{"formula": "InGeTaO6", "sg": "No. 163", "xc": "r²SCAN", "B/G ratio": 2.19, "longitudinal sound velocity [km/s]": 6.32, "transverse sound velocity [km/s]": 3.36, "average speed of sound [km/s]": 3.76, "θ_Debye [K]": 498, "minimum lattice thermal conductivity [W/m·K]": 1.4}
{"formula": "CaY2Te2Se2", "sg": "P2/m", "xc": "r2SCAN+rVV10", "B/G ratio": 1.51, "longitudinal sound velocity [km/s]": 4.03, "transverse sound velocity [km/s]": 2.39, "average speed of sound [km/s]": 2.65, "θ_Debye [K]": 251, "minimum lattice thermal conductivity [W/m·K]": 0.49}
{"formula": "FeP3", "sg": "No. 2", "xc": "r²SCAN", "B/G ratio": 1.13, "longitudinal sound velocity [km/s]": 8.60, "transverse sound velocity [km/s]": 5.48, "average speed of sound [km/s]": 6.03, "θ_Debye [K]": 750, "minimum lattice thermal conductivity [W/m·K]": 1.9}
{"formula": "Ta3Nb4Mo", "sg": "P4/mmm", "xc": "r²SCAN", "remark": "metallic, and in good metals electrons carry most of the heat", "B/G ratio": 4.06, "longitudinal sound velocity [km/s]": 4.67, "transverse sound velocity [km/s]": 2.01, "average speed of sound [km/s]": 2.27, "θ_Debye [K]": 260, "minimum lattice thermal conductivity [W/m·K]": 0.71}
{"formula": "Mn2AsP", "sg": "No. 187", "xc": "r²SCAN", "remark": "metallic, and in good metals electrons carry most of the heat", "B/G ratio": 1.36, "longitudinal sound velocity [km/s]": 5.05, "transverse sound velocity [km/s]": 3.07, "average speed of sound [km/s]": 3.39, "θ_Debye [K]": 404, "minimum lattice thermal conductivity [W/m·K]": 1.0}
{"formula": "Nb6RhPt", "sg": "No. 200", "xc": "r²SCAN", "remark": "metallic, and in good metals electrons carry most of the heat", "B/G ratio": 2.37, "longitudinal sound velocity [km/s]": 5.69, "transverse sound velocity [km/s]": 2.96, "average speed of sound [km/s]": 3.31, "θ_Debye [K]": 382, "minimum lattice thermal conductivity [W/m·K]": 0.97}
{"formula": "CaRuAl4Si2", "sg": "No. 123", "xc": "r²SCAN", "remark": "metallic, and in good metals electrons carry most of the heat", "B/G ratio": 1.72, "longitudinal sound velocity [km/s]": 6.97, "transverse sound velocity [km/s]": 3.99, "average speed of sound [km/s]": 4.43, "θ_Debye [K]": 505, "minimum lattice thermal conductivity [W/m·K]": 1.2}
{"formula": "Ba2Pd6AsP", "sg": "No. 166", "xc": "r²SCAN", "remark": "metallic, and in good metals electrons carry most of the heat", "B/G ratio": 3.42, "longitudinal sound velocity [km/s]": 4.08, "transverse sound velocity [km/s]": 1.87, "average speed of sound [km/s]": 2.11, "θ_Debye [K]": 227, "minimum lattice thermal conductivity [W/m·K]": 0.57}
{"formula": "MgV4O8", "sg": "No. 5", "xc": "r2SCAN+U", "B/G ratio": 2.20, "longitudinal sound velocity [km/s]": 7.23, "transverse sound velocity [km/s]": 3.84, "average speed of sound [km/s]": 4.30, "θ_Debye [K]": 572, "minimum lattice thermal conductivity [W/m·K]": 1.7}
{"formula": "LaCu2InO4", "sg": "No. 164", "xc": "r²SCAN", "B/G ratio": 4.85, "longitudinal sound velocity [km/s]": 5.05, "transverse sound velocity [km/s]": 2.03, "average speed of sound [km/s]": 2.30, "θ_Debye [K]": 272, "minimum lattice thermal conductivity [W/m·K]": 0.80}
{"formula": "α-copper(II) pyrophosphate", "sg": "No. 15", "xc": "r²SCAN", "B/G ratio": 1.91, "longitudinal sound velocity [km/s]": 6.23, "transverse sound velocity [km/s]": 3.46, "average speed of sound [km/s]": 3.85, "θ_Debye [K]": 513, "minimum lattice thermal conductivity [W/m·K]": 1.5}
{"formula": "Mg6Ag5", "sg": "No. 71", "xc": "r²SCAN", "remark": "metallic, and in good metals electrons carry most of the heat", "B/G ratio": 2.46, "longitudinal sound velocity [km/s]": 4.19, "transverse sound velocity [km/s]": 2.15, "average speed of sound [km/s]": 2.41, "θ_Debye [K]": 268, "minimum lattice thermal conductivity [W/m·K]": 0.66}
{"formula": "ZrAg2Zn9", "sg": "No. 166", "xc": "r²SCAN", "remark": "metallic, and in good metals electrons carry most of the heat", "B/G ratio": 3.35, "longitudinal sound velocity [km/s]": 4.22, "transverse sound velocity [km/s]": 1.95, "average speed of sound [km/s]": 2.20, "θ_Debye [K]": 264, "minimum lattice thermal conductivity [W/m·K]": 0.74}
{"formula": "LaAgZnAs2", "sg": "No. 156", "xc": "r²SCAN", "B/G ratio": 4.15, "longitudinal sound velocity [km/s]": 3.81, "transverse sound velocity [km/s]": 1.63, "average speed of sound [km/s]": 1.84, "θ_Debye [K]": 193, "minimum lattice thermal conductivity [W/m·K]": 0.49}
{"formula": "Y4BiSb2As", "sg": "No. 10", "xc": "r2SCAN+rVV10", "remark": "metallic, and in good metals electrons carry most of the heat", "B/G ratio": 1.58, "longitudinal sound velocity [km/s]": 4.43, "transverse sound velocity [km/s]": 2.60, "average speed of sound [km/s]": 2.88, "θ_Debye [K]": 280, "minimum lattice thermal conductivity [W/m·K]": 0.57}
{"formula": "Hf3GaN", "sg": "No. 63", "xc": "r²SCAN", "remark": "metallic, and in good metals electrons carry most of the heat", "B/G ratio": 1.62, "longitudinal sound velocity [km/s]": 4.96, "transverse sound velocity [km/s]": 2.89, "average speed of sound [km/s]": 3.20, "θ_Debye [K]": 376, "minimum lattice thermal conductivity [W/m·K]": 0.93}